CaNi<sub>2</sub>P<sub>2</sub> (I4/mmm)
functional: DFT-PBEsol
atomic volume: 13.8 Å3/atom

Tl<sub>2</sub>CdGeSe<sub>4</sub> (I-42m)
functional: HSEsol
theoretical smallest valence-to-conduction band separation at the same k-point: 0.99 eV
crystallographic density D<sub>x</sub>: 7.12 g/cm³
E<sub>hull</sub> (compound itself excluded from the hull): -9 meV atom⁻¹
experimental value: band gap 1.71 eV (tetragonal), density 6.995 g/cm³ (tetragonal, calculated from X-ray lattice parameters)

ZrRuCoSi2 (I-4m2)
functional: SevenNet-0 (machine-learned potential)
bulk modulus K: 179 GPa

ordered GaAs<sub>0.75</sub>P<sub>0.25</sub> (P-43m)
functional: DFT-PBEsol
electron effective mass: 0.05 m_e
experimental value: GaAs0.75P0.25 (alloy, F-43m): electron mass 0.15 m_e (5.7e+18 carriers per cm³, 300 K, n-type, reflectivity and Faraday rotation)